Computed values

C11H11CaNO7 (space group P-1) was studied in r2SCAN+rVV10, where its shear modulus equals 9.4 GPa, its Young modulus equals 24.4 GPa, its Poisson's coefficient ν equals 0.30, its mass density equals 1.71 g/cc, its bulk modulus equals 16.2 GPa and its universal anisotropy index (5G_V/G$_R$ + K$_V$/K$_R$ − 6) equals 4.5.

Within r2SCAN meta-GGA, fluorite-type CoSi$_2$ is found to have a shear modulus of 80 GPa and a Young modulus of 211 GPa. When it is measured, the Young's modulus is 160 GPa.

Al1 Sc2 Zn2 (space group Cmmm) was studied in r2SCAN meta-GGA, where its shear modulus equals 55 GPa and its Young modulus equals 135 GPa.

Within r2SCAN meta-GGA, Al10 Fe2 Yb1 (space group Cmcm) is found to have a shear modulus of 74.9 GPa, a Young modulus of 179 GPa, a Poisson's coefficient ν of 0.20, a mass density of 4.62 g/cc, a bulk modulus of 98.5 GPa and a universal anisotropy index (5G_V/G$_R$ + K$_V$/K$_R$ − 6) of 0.05.

Within r2SCAN meta-GGA, Al1 Fe8 Zr3 (space group P3m1) is found to have a shear modulus of 75.6 GPa, a Young modulus of 192 GPa, a Poisson's coefficient ν of 0.27, a mass density of 7.20 g/cc, a bulk modulus of 141 GPa and a universal anisotropy index (5G_V/G$_R$ + K$_V$/K$_R$ − 6) of 0.12.

Ni3 Pt2 (space group Pm) was studied in r2SCAN meta-GGA, where its shear modulus equals 90.2 GPa, its Young modulus equals 237 GPa, its Poisson's coefficient ν equals 0.32, its mass density equals 14.7 g/cc, its bulk modulus equals 215 GPa and its universal anisotropy index (5G_V/G$_R$ + K$_V$/K$_R$ − 6) equals 0.78.

B1 Fe1 Mn1 O4 (space group Pnma) was studied in r2SCAN+U, where its shear modulus equals 77 GPa and its Young modulus equals 199 GPa.

Within r2SCAN+U, As1 Cr1 O6 Sr1 (space group P312) is found to have a shear modulus of 48.6 GPa, a Young modulus of 128 GPa, a Poisson's coefficient ν of 0.32, a mass density of 4.57 g/cc, a bulk modulus of 105 GPa and a universal anisotropy index (5G_V/G$_R$ + K$_V$/K$_R$ − 6) of 2.1.

Within r2SCAN meta-GGA, Au5 La1 S4 (space group P$\bar{1}$) is found to have a shear modulus of 12.0 GPa, a Young modulus of 32.1 GPa, a Poisson's coefficient ν of 0.33, a mass density of 8.85 g/cc, a bulk modulus of 25.2 GPa and a universal anisotropy index (5G_V/G$_R$ + K$_V$/K$_R$ − 6) of 4.0.

Within r2SCAN meta-GGA, Cu1 Pt1 Zr2 (space group Amm2) is found to have a shear modulus of 37.9 GPa, a Young modulus of 105 GPa, a Poisson's coefficient ν of 0.38, a mass density of 9.93 g/cc, a bulk modulus of 149 GPa and a universal anisotropy index (5G_V/G$_R$ + K$_V$/K$_R$ − 6) of 5.7.

Within r2SCAN meta-GGA, Ga5 Pd1 Ru4 (space group P4/mmm) is found to have a shear modulus of 90.9 GPa, a Young modulus of 238 GPa, a Poisson's coefficient ν of 0.31, a mass density of 10.5 g/cc, a bulk modulus of 209 GPa and a universal anisotropy index (5G_V/G$_R$ + K$_V$/K$_R$ − 6) of 0.08.

Within r2SCAN meta-GGA, Ba1 La2 Ni2 O12 Pb1 Ru2 (space group R$\bar{3}$) is found to have a shear modulus of 66 GPa and a Young modulus of 175 GPa.